First-principles data

CoNi4Pd (#12) | GGA-PBEsol (remark: another spin order may be lower) | net magnetic moment 4.65 μB per formula unit
AuCoIn2Ni2 (#115) | HSE06 hybrid DFT (remark: not the ground state) | net magnetic moment 2.13 μB per formula unit
F6RbRe (#166) | optB86b-vdW | net magnetic moment 2.0 μB per formula unit
Co3Fe2Ga (#164) | GGA-PBEsol | net magnetic moment 9.61 μB per formula unit
Cd2AsP (P21/c) | HSE06 hybrid DFT | net magnetic moment 0.00 μB per formula unit
CoFe2Ni3 (#164) | PBEsol+SOC (remark: another spin order may be lower) | net magnetic moment 8.44 μB per formula unit
ClI5K2Mn (#107) | HSE06 hybrid DFT (remark: another spin order may be lower) | net magnetic moment 3.00 μB per formula unit
La2AuZnGe2 (Pmm2) | r2SCAN meta-GGA | net magnetic moment 0.29 μB per formula unit
FePt2Zn (#123) | SOGGA | net magnetic moment 3.42 μB per formula unit
AsHgS3W2 (#187) | HSE06 hybrid DFT | net magnetic moment 0.00 μB per formula unit
Bi2PPd3 (#36) | r2SCAN meta-GGA | net magnetic moment 0.00 μB per formula unit
orthorhombic perovskite CuNdO3 | r2SCAN meta-GGA (remark: 4f moments left out) | net magnetic moment 0.00 μB per formula unit
Ba4O9Pa2 (#194) | r2SCAN meta-GGA | net magnetic moment 0.00 μB per formula unit
Cl4I2Pb2Sn (#166) | r2SCAN+rVV10 | net magnetic moment 0.00 μB per formula unit
O2SSm2 (#164) | HSE06+SOC (remark: other calculations of this phase find no net moment) | net magnetic moment 9.89 μB per formula unit
CuN2P (#166) | r2SCAN meta-GGA | net magnetic moment 0.00 μB per formula unit